Computed values

Compound	Symmetry	Functional	Result
Ag2ZnCd	I-4m2	PBEsol	cell volume 134.0 Å³; number of formula units Z 2
Mg6SnAl	P4/mmm	LAK	volume of the conventional unit cell 171.3 Å³; number of atoms in the cell 8
HfNi2Cu	I4/mmm	LAK	unit cell volume 108.9 Å³; number of atoms in the cell 8
Ag4Al5	P-1	PBEsol	volume of the conventional unit cell 145.7 Å³; number of atoms in the cell 9
K2CuBr3	Pnma	r2SCAN+rVV10	conventional cell volume 693.8 Å³; number of formula units Z 4
Ti5Pt3	P63/mcm	r2SCAN	unit cell volume (Z = 2) 261.3 Å³; volume per atom 16.33 Å³
NiPd	R-3m	EAM (force field)	volume of the conventional unit cell (hexagonal axes, 6 atoms) 79.21 Å³
NbVBC	Cmcm	r2SCAN	unit cell volume 164.3 Å³; number of atoms in the cell 16; volume per atom 10.27 Å³